Calculated properties

We ran r²SCAN on Ca2MgAl2 (space group Immm) and found that its color coordinate L* is 85, its redness (a*) is 2, its b* coordinate in CIELAB colour space is 7 and its chroma in the CIE L*a*b* colour space is 7. We ran r²SCAN on CaMg14Zr (space group No. 187) and found that its color coordinate L* is 91, its redness (a*) is 0.00, its b* coordinate in CIELAB colour space is 1 and its chroma in the CIE L*a*b* colour space is 1. When ScNi4Zn (space group F-43m) is calculated with r²SCAN, the color coordinate L* is 83, the redness (a*) is 3, the b* coordinate in CIELAB colour space is 12 and the chroma in the CIE L*a*b* colour space is 12. We ran r²SCAN on AlCuLa2 (space group No. 44) and found that its color coordinate L* is 82, its redness (a*) is 2, its b* coordinate in CIELAB colour space is 2 and its chroma in the CIE L*a*b* colour space is 3. We ran r²SCAN on AgMg4Y3 (space group No. 123) and found that its color coordinate L* is 82, its redness (a*) is 2, its b* coordinate in CIELAB colour space is 4 and its chroma in the CIE L*a*b* colour space is 5. We ran r²SCAN on As6Ca3HfZr2 (space group No. 12) and found that its color coordinate L* is 70, its redness (a*) is 5, its b* coordinate in CIELAB colour space is 17 and its chroma in the CIE L*a*b* colour space is 18. We ran r²SCAN+rVV10 on AgBr6EuFr2 (space group No. 225) and found that its color coordinate L* is 33, its redness (a*) is 0.00, its b* coordinate in CIELAB colour space is -5 and its chroma in the CIE L*a*b* colour space is 5. We ran r²SCAN on Al2Cu3Lu (space group No. 65) and found that its color coordinate L* is 75, its redness (a*) is 2, its b* coordinate in CIELAB colour space is 3 and its chroma in the CIE L*a*b* colour space is 4.